Zr<sub>2</sub>Ta<sub>2</sub>C<sub>3</sub> [C2/m]
functional: a learned potential, harmonic, on a structure that the potential relaxed and DFT didn't
upper-to-lower edge frequency ratio of the lowest phonon band gap (machine-learning potential, 1 if no gap): 1.96
ZPE (MLIP): 68.5 meV/atom
MLIP vibrational entropy S<sub>vib</sub> at 298 K: 135.8 J/(mol K)

β-Ti<sub>3</sub>Au
functional: PBEsol+DMFT
γ: 10.668 mJ/(mol K²)